Ba-Pt-In-Ga compound Ba$_{2}$Pt$_{6}$InGa (#166); r²SCAN; mean Bader charge (Ba) 1.40 e; mean Bader charge (Pt) -0.70 e; mean Bader charge (In) 0.69 e; mean Bader charge (Ga) 0.70 e
Cr-Mn-Pt compound CrMnPt$_{6}$ (#187); r²SCAN; mean Bader charge (Cr) 1.18 e; mean Bader charge (Mn) 1.13 e; mean Bader charge (Pt) -0.38 e